Calculated properties

| crystal | symmetry | system | functional | formation energy [eV] |
|---|---|---|---|---|
| CuCdAlTe3 | Cm | neutral Cu vacancy, Cu-rich | r²SCAN | 0.19 |